First-principles data

CoRhS3 (R-3) was studied in HSE06 under pressure (with r2SCAN's cells and pressures), where its dE_g/d ln V of the lowest direct gap (HSE06) equals 0.96 eV.